## Fe<sub>2</sub>CoNi<sub>3</sub> in Cmmm, orthorhombic
r2SCAN meta-GGA results
ε<sub>2</sub>^inter(0.5 eV): 20
ε<sub>2</sub>^inter(0.75 eV): 22
ε<sub>2</sub>^inter(1 eV): 20
ε<sub>2</sub>^inter(1.25 eV): 22
ε<sub>2</sub>^inter(1.5 eV): 26
ε<sub>2</sub>^inter(2 eV): 30

## SrPd2SbAs in P4/nmm
r2SCAN meta-GGA results
ε<sub>2</sub>^inter(3 eV): 4.3
ε<sub>2</sub>^inter(5 eV): 6.9

## Mg<sub>2</sub>Ir<sub>6</sub>B in Fm-3m, cubic
r2SCAN meta-GGA results
ε<sub>2</sub>^inter(0.5 eV): 130
ε<sub>2</sub>^inter(0.75 eV): 79
ε<sub>2</sub>^inter(1 eV): 49
ε<sub>2</sub>^inter(1.25 eV): 33
ε<sub>2</sub>^inter(1.5 eV): 20
ε<sub>2</sub>^inter(2 eV): 24

## Cu3As in Pmmn
r2SCAN meta-GGA results
ε<sub>2</sub>^inter(0.5 eV): 49
ε<sub>2</sub>^inter(0.75 eV): 38
ε<sub>2</sub>^inter(1 eV): 45
ε<sub>2</sub>^inter(1.25 eV): 43
ε<sub>2</sub>^inter(1.5 eV): 34
ε<sub>2</sub>^inter(2 eV): 30

## YPdGa<sub>5</sub> in P4/mmm, tetragonal
r2SCAN meta-GGA results
ε<sub>2</sub>^inter(0.5 eV): 47
ε<sub>2</sub>^inter(0.75 eV): 34
ε<sub>2</sub>^inter(1 eV): 27
ε<sub>2</sub>^inter(1.25 eV): 26
ε<sub>2</sub>^inter(1.5 eV): 25
ε<sub>2</sub>^inter(2 eV): 28

## LaRh<sub>5</sub>SbP<sub>2</sub> in P4/mmm, tetragonal
r2SCAN meta-GGA results
ε<sub>2</sub>^inter(0.5 eV): 26
ε<sub>2</sub>^inter(0.75 eV): 48
ε<sub>2</sub>^inter(1 eV): 36
ε<sub>2</sub>^inter(1.25 eV): 25
ε<sub>2</sub>^inter(1.5 eV): 15
ε<sub>2</sub>^inter(2 eV): 18

## CaAu4Ge2 in C2/m
r2SCAN meta-GGA results
ε<sub>2</sub>^inter(3 eV): 11
ε<sub>2</sub>^inter(5 eV): 6.2

## FeB-type YNi
r2SCAN meta-GGA results
ε<sub>2</sub>^inter(3 eV): 11
ε<sub>2</sub>^inter(5 eV): 4.9